Simulation summary

With PET-OMat-S (machine-learned potential), we obtain for CoMnNi6 (space group No. 166) a unit cell volume (hexagonal axes, Z = 3) of 268.0 Å³.

Calculations on CsI5In4 (space group No. 12) with r²SCAN+rVV10 yield a volume of the conventional unit cell (Z = 2) of 873.6 Å³.

With PBEsol, we obtain for As3Ga5InP3 (space group No. 6) a volume of the unit cell (Z = 1) of 266.5 Å³.

With PBEsol, we obtain for Cr2N3Zr (space group No. 139) (remark: not the ground state) a volume of the unit cell (12 atoms) of 118.8 Å³.

Calculations on P4Ru6Zr (space group No. 187) with PBEsol yield a unit cell volume of 148.0 Å³ and a number of atoms in the cell of 11.

With PET-OMat-S (machine-learned potential), we obtain for La5Ag4Sn (space group P4/mmm) a volume of the conventional unit cell (Z = 1) of 286.9 Å³.

Calculations on zinc-blende InP (space group F-43m) with MACE-MPA-0 (machine-learned potential) yield a volume of the unit cell (Z = 4) of 213.8 Å³.

With r2SCAN, we obtain for MgO5Si2 (space group No. 13) a conventional cell volume of 462.7 Å³ and a number of formula units Z of 4.